DFT results

| formula | symmetry | theory | density of states at the Fermi level [per eV per atom] |
|---|---|---|---|
| tetragonal ordered Ti<sub>3</sub>Ga<sub>0.75</sub>Al<sub>0.25</sub> | #123 | DFT (r2SCAN) | 0.87 |